Computed values

- YMg4Pt [Pmma]: DFT-r2SCAN Y 4d PDOS at EF (states/eV/Y atom) 1.23, Pt 5d PDOS at EF (states/eV/Pt atom) 0.16
- Sm10Au3As8O10 [#87]: DFT-r2SCAN number of 5d electrons per samarium atom in filled states 1.4, barycentre of the filled part of the Sm 5d band referenced to the Fermi energy -4.73 eV, number of 5d electrons per gold atom in filled states 9.5, barycentre of the filled part of the Au 5d band referenced to the Fermi energy -5.53 eV, number of 4s electrons per arsenic atom in filled states 1.7, barycentre of the filled part of the As 4s band referenced to the Fermi energy -11.12 eV